First-principles data

## SnCuLiMgS4 (I-4, No. 82)
TPSSh results
remark: doubtful: the cell isn't fully relaxed
volume of the conventional unit cell: 343.2 Å³
number of atoms in the cell: 16

## Sc2LiRbO4 (R3m, No. 160)
r²SCAN results
volume of the conventional unit cell (hexagonal axes): 307.9 Å³
number of atoms in the cell: 24

## AlSb (aluminum antimonide) (P42/mnm, No. 136)
GGA-PBEsol results
volume of the conventional unit cell: 247.1 Å³
number of atoms in the cell: 8

## FeSi-type AlPt
HSE results
cell volume (Z = 4): 115.6 Å³
volume per atom: 14.45 Å³

## AgLa4O7 (C2/m, No. 12)
HSE results
cell volume: 377.3 Å³
number of atoms in the cell: 24
volume per atom: 15.72 Å³

## LiBSiSe4 (I-4, No. 82)
r²SCAN results
conventional cell volume: 305.4 Å³
number of atoms in the cell: 14
volume per atom: 21.81 Å³

## NiRu3Y2 (R-3m, No. 166)
MACE-MPA-0 (machine-learned potential) results
unit cell volume (hexagonal axes): 315.0 Å³
number of formula units Z: 3

## Ru2ScGe2 (Pbcm, No. 57)
r²SCAN results
volume of the unit cell (Z = 4): 312.6 Å³
volume per atom: 15.63 Å³

## CrOBr (Pmmn)
r²SCAN+rVV10 results
volume of the conventional unit cell (Z = 2): 103.9 Å³
volume per atom: 17.31 Å³

## Cu3Li (P63/mmc, No. 194)
r²SCAN results
conventional cell volume: 369.6 Å³
number of formula units Z: 8

## C14H12N2O4 (P-1, No. 2)
rVV10 results
cell volume (Z = 1): 295.8 Å³
volume per atom: 9.243 Å³

## NiTl6 (P4/mmm)
r²SCAN results
unit-cell volume (7 atoms): 187.3 Å³

## IrPtSi (P4/nmm, No. 129)
GGA-PBEsol results
volume of the conventional unit cell (Z = 2): 87.91 Å³

## HfW2N3 (P-3m1)
GGA-PBEsol results
conventional cell volume: 125.3 Å³
number of atoms in the cell: 12
volume per atom: 10.44 Å³

## HgGa2S4 (mercury thiogallate) (Ama2, No. 40)
SevenNet-l3i5 (machine-learned potential) results
cell volume V (Z = 4): 667.0 Å³
volume per atom: 23.82 Å³

## RhBa3As3 (P63, No. 173)
r²SCAN results
unit cell volume: 504.4 Å³
number of atoms in the cell: 14

## Cu2KF5 (I4/mmm, No. 139)
r²SCAN results
cell volume V (16 atoms): 209.3 Å³

## Ga2In7Ni9 (P-62m, No. 189)
r²SCAN results
unit cell volume: 293.4 Å³
number of formula units Z: 1

## MnCrMg2F10 (P21/c, No. 14)
PBE+U results
volume of the unit cell: 359.0 Å³
number of formula units Z: 2

## Pd2AgCu3 (P4/mmm)
GGA-PBEsol results
volume of the conventional unit cell: 79.80 Å³
number of formula units Z: 1

## B3AsO6 (Pa-3)
r²SCAN results
cell volume V (Z = 8): 1343 Å³
volume per atom: 16.79 Å³

## ZnCdAs4 (P41, No. 76)
r²SCAN+rVV10 results
cell volume V: 598.1 Å³
number of atoms in the cell: 24

## β-cobalt
SevenNet-0 (machine-learned potential) results
cell volume: 43.70 Å³
number of atoms in the cell: 4

## ScTl5S4 (C2/m)
rVV10 results
unit cell volume: 563.6 Å³
number of formula units Z: 2
volume per atom: 28.18 Å³

## Al2PtLa (Cmcm, No. 63)
SevenNet-0 (machine-learned potential) results
cell volume (16 atoms): 347.7 Å³

## NiSc2Si2 (C2/m, No. 12)
r²SCAN results
unit cell volume: 322.2 Å³
number of formula units Z: 4

## Ti2TaS2Se4 (P3m1, No. 156)
rev-vdW-DF2 results
cell volume V (Z = 1): 193.8 Å³
volume per atom: 21.53 Å³

## Sc2Hf2Co3 (R-3m)
PET-OMat-S (machine-learned potential) results
cell volume (hexagonal axes): 359.7 Å³
number of formula units Z: 3
volume per atom: 17.13 Å³

## Ni2MgO3 (Immm, No. 71)
HSE results
remark: not the ground state
volume of the unit cell: 110.4 Å³
number of atoms in the cell: 12

## HgZn2O3 (C2/m, No. 12)
HSE results
volume of the unit cell: 145.7 Å³
number of atoms in the cell: 12
volume per atom: 12.14 Å³

## In4N2PAs (Pmm2, No. 25)
r²SCAN results
unit cell volume: 166.3 Å³
number of formula units Z: 1
volume per atom: 20.78 Å³

## MgP2 (Pna21, No. 33)
PET-OMat-S+D3(BJ) (machine-learned potential) results
unit cell volume: 270.0 Å³
number of atoms in the cell: 12